DFT results

RhCoAl2 (space group Fm-3m) by DFT-PBEsol → unit cell volume 196.3 Å³, number of atoms in the cell 16, volume per atom 12.27 Å³
WPt2Cu (space group P4/mmm, No. 123) by EAM (force field) → cell volume V (Z = 1) 58.91 Å³
LiC (space group Immm, No. 71) by PBE+D3 → cell volume V 91.96 Å³, number of formula units Z 4
SrAgAuGa2 (space group Imm2, No. 44) by DFT-r2SCAN → unit cell volume 218.1 Å³, number of formula units Z 2
KSnO3 (space group P4mm, No. 99) by SevenNet-0 (machine-learned potential) → unit cell volume (5 atoms) 87.44 Å³
TaH (space group P4/nmm, No. 129) by DFT-r2SCAN → unit cell volume 40.96 Å³, number of atoms in the cell 4
W3MoSO7 (space group Pm) by HSE06+D3(BJ) → unit cell volume (12 atoms) 142.6 Å³
NbSi2 (space group Cmcm) by DFT-PBEsol → unit-cell volume 177.1 Å³, number of formula units Z 4, volume per atom 14.76 Å³
Zr2TiGeO8 (space group C222) by DFT-r2SCAN → unit cell volume (Z = 2) 302.7 Å³, volume per atom 12.61 Å³
ScNb2B6 (space group P6/mmm, No. 191) by DFT-r2SCAN → conventional cell volume 84.24 Å³, number of atoms in the cell 9
SrEu3Mg4 (space group P4/mmm, No. 123) by PBEsol+U → unit cell volume (8 atoms) 266.8 Å³
γ-MnO2 (space group C2/m) by DFT-HSE06 (remark: not the ground state) → unit cell volume (18 atoms) 172.9 Å³
ordered CdTe0.2Se0.8 (space group R3m, No. 160) by DFT-r2SCAN → unit cell volume (hexagonal axes, 30 atoms) 900.0 Å³
SnZnO2 (space group P3m1, No. 156) by vdW-DF-cx → unit cell volume 179.6 Å³, number of formula units Z 3, volume per atom 14.97 Å³
PaGa3 (space group P6_3/mmc, No. 194) by DFT-r2SCAN → unit cell volume (8 atoms) 151.9 Å³
MgSnS2 (space group Pmmm, No. 47) by MACE-MPA-0 (machine-learned potential) → volume of the conventional unit cell 259.4 Å³, number of atoms in the cell 12